Simulation summary

| Crystal | Space group | Case | Theory | Result |
|---|---|---|---|---|
| InPO$_{4}$ (011)/monoclinic BiVO$_{4}$ (010) junction | - | - | r²SCAN+rVV10 | W$_{sep}$ 0.787 J/m^2; minimum distance across the interface d$_{min}$ 2.08 angstrom; interfacial dipole energy -0.00273 eV |
| hexagonal PuRu$_{3}$B$_{2}$ | #191 | - | r2SCAN meta-GGA | magnetization M 0.69 μ_B/atom |
| rhombohedral Sc$_{4}$RhIr$_{2}$Ga | #166 | - | r2SCAN meta-GGA | σ$_{abs}$/V for a small spherical nanoparticle in water at λ = 400–700 nm 21 μm²/μm³; σ$_{abs}$/V for a small spherical nanoparticle in water at λ = 700–1350 nm 5.5 μm²/μm³ |
| rhombohedral SrHfAs$_{2}$ | #160 | - | r²SCAN+rVV10 | bare Drude plasma energy 1.72 eV; lowest of the three principal unscreened plasma energies 1.16 eV; lowest volume plasmon energy E$_{p}$ 0.47 eV; transparency window width above the plasmon energy 0.32 eV; solar absorptance α$_{s}$ (opaque) 59 %; visible light transmittance of a 10 nm film 46 % |
| orthorhombic CuInSeS | #24 | at a temperature of 300 K | r2SCAN meta-GGA | κ$_{ph}$ ∥ a 6.5 W/mK; κ$_{L}$ along b 6.4 W/mK; phonon thermal conductivity parallel to c 6.1 W/mK |
| monoclinic ZnSnO$_{2}$ | #12 | hole carriers | HSE06+SOC | maximum PF/τ at 300 K 13 ×10¹⁰ W/(m K² s); maximum PF/τ at 600 K 18 ×10¹⁰ W/(m K² s); maximum PF/τ at 900 K 29 ×10¹⁰ W/(m K² s) |
| monoclinic MgAu$_{2}$O$_{4}$ | #14 | - | r2SCAN meta-GGA | cell volume per atom 13.0 Å³/atom |
| rhombohedral Ag$_{2}$TeCl$_{6}$ | #148 | - | r2SCAN meta-GGA | computed band gap E$_{g}$ 2.70 eV |